First-principles data

We ran r2SCAN+rVV10 shifted to the HSE06 gap on NaLiTeSe₃ (No. 11) and found that its calculated blueshift of the absorption onset from the bandgap is 0.27 eV, its direct absorption onset at α = 10 μm⁻¹ is 1.88 eV, its absorption coefficient at 589 nm from direct transitions is 20 per μm and its ideal solar cell efficiency η (thickness L = 0.5 μm, direct absorption) is 24.9 %.
When Ca₂Zn₂As₃ (No. 12) is calculated with r2SCAN shifted to the HSE06 gap, the calculated blueshift of the absorption onset from the bandgap is 0.57 eV, the direct absorption onset at α = 10 μm⁻¹ is 1.86 eV, the absorption coefficient at 589 nm from direct transitions is 13 per μm and the ideal solar cell efficiency η (thickness L = 0.5 μm, direct absorption) is 18.2 %.
When orthorhombic lithium indium diselenide is calculated with r2SCAN+rVV10 shifted to the HSE06 gap, the calculated blueshift of the absorption onset from the bandgap is 0.04 eV, the direct absorption onset at α = 10 μm⁻¹ is 3.42 eV, the absorption coefficient at 589 nm from direct transitions is 0.00 per μm and the ideal solar cell efficiency η (thickness L = 0.5 μm, direct absorption) is 8.8 %.
When 1T-Gd₂CBr₂ is calculated with r2SCAN+rVV10 shifted to the HSE06 gap, the calculated blueshift of the absorption onset from the bandgap is 0.08 eV, the direct absorption onset at α = 10 μm⁻¹ is 1.11 eV, the absorption coefficient at 589 nm from direct transitions is 15 per μm and the ideal solar cell efficiency η (thickness L = 0.5 μm, direct absorption) is 28.5 %.
We ran r2SCAN+rVV10 shifted to the HSE06 gap on Cs₂CuAuI₆ (No. 139) and found that its calculated blueshift of the absorption onset from the bandgap is 0.03 eV, its direct absorption onset at α = 10 μm⁻¹ is 1.11 eV, its absorption coefficient at 589 nm from direct transitions is 36 per μm and its ideal solar cell efficiency η (thickness L = 0.5 μm, direct absorption) is 31.0 %.
When C18H16O4S2 (P-1) is calculated with r2SCAN+rVV10 shifted to the HSE06 gap, the calculated blueshift of the absorption onset from the bandgap is 0.16 eV, the direct absorption onset at α = 10 μm⁻¹ is 2.16 eV and the ideal solar cell efficiency η (thickness L = 0.5 μm, direct absorption) is 18.6 %.
We ran r2SCAN+U shifted to the HSE06 gap on Cr₂ReO₆ (No. 136) and found that its calculated blueshift of the absorption onset from the bandgap is 0.49 eV, its direct absorption onset at α = 10 μm⁻¹ is 2.02 eV, its absorption coefficient at 589 nm from direct transitions is 9.2 per μm and its ideal solar cell efficiency η (thickness L = 0.5 μm, direct absorption) is 17.7 %.
When Sr₃CoTi₂O₉ (No. 164) is calculated with r2SCAN+U shifted to the HSE06 gap, the calculated blueshift of the absorption onset from the bandgap is 0.45 eV, the direct absorption onset at α = 10 μm⁻¹ is 2.81 eV, the absorption coefficient at 589 nm from direct transitions is 0.00 per μm and the ideal solar cell efficiency η (thickness L = 0.5 μm, direct absorption) is 10.3 %.
When ordered PtSe₁.₅S₀.₅ (No. 164) is calculated with r2SCAN+rVV10 shifted to the HSE06 gap, the calculated blueshift of the absorption onset from the bandgap is 0.60 eV, the direct absorption onset at α = 10 μm⁻¹ is 1.29 eV, the absorption coefficient at 589 nm from direct transitions is 63 per μm and the ideal solar cell efficiency η (thickness L = 0.5 μm, direct absorption) is 4.4 %.
When C₁₄H₁₃N₂O₆V (No. 2) is calculated with r2SCAN+rVV10 shifted to the HSE06 gap, the calculated blueshift of the absorption onset from the bandgap is 0.03 eV, the direct absorption onset at α = 10 μm⁻¹ is 2.89 eV, the absorption coefficient at 589 nm from direct transitions is 0.00 per μm and the ideal solar cell efficiency η (thickness L = 0.5 μm, direct absorption) is 18.4 %.
When LaAu₂(SO₄)₄ (No. 12) is calculated with r2SCAN shifted to the HSE06 gap, the calculated blueshift of the absorption onset from the bandgap is 0.09 eV, the direct absorption onset at α = 10 μm⁻¹ is 4.03 eV, the absorption coefficient at 589 nm from direct transitions is 0.00 per μm and the ideal solar cell efficiency η (thickness L = 0.5 μm, direct absorption) is 3.9 %.
We ran r2SCAN+rVV10 shifted to the HSE06 gap on C₁₈H₁₄N₄S₃ (No. 15) and found that its calculated blueshift of the absorption onset from the bandgap is 0.12 eV, its direct absorption onset at α = 10 μm⁻¹ is 2.61 eV, its absorption coefficient at 589 nm from direct transitions is 0.00 per μm and its ideal solar cell efficiency η (thickness L = 0.5 μm, direct absorption) is 12.7 %.